Calculated properties

When BAlN<sub>2</sub> (#115) is calculated with RPBE, the unit cell volume is 33.31 Å³ and the number of atoms in the cell is 4.
We ran DFT-r2SCAN on LaLuCu<sub>2</sub>O<sub>2</sub>S<sub>2</sub> (#99) and found that its unit cell volume (8 atoms) is 125.8 Å³.
When Sc3In2N5 (I4/mmm) is calculated with DFT-PBEsol, the unit cell volume is 235.8 Å³ and the number of atoms in the cell is 20.
We ran DFT (LDA) on the magnesium hafnium nitride MgHf<sub>3</sub>N (#221) and found that its unit cell volume is 84.27 Å³ and its number of formula units Z is 1.
We ran DFT-r2SCAN on the yttrium gold copper silicide YAuCuSi<sub>2</sub> (#119) and found that its unit cell volume is 169.4 Å³, its number of atoms in the cell is 10 and its volume per atom is 16.94 Å³.
We ran r2SCAN+rVV10 on PbHfF6 (Cmme) and found that its unit cell volume is 438.7 Å³ and its number of atoms in the cell is 32.
We ran DFT-PBE on CrAs (P63/mmc) and found that its unit cell volume (Z = 2) is 64.73 Å³.
When the zirconium iron nickel antimonide Zr<sub>4</sub>FeNiSb<sub>2</sub> (#6) is calculated with DFT-PBEsol, the unit cell volume (8 atoms) is 154.6 Å³.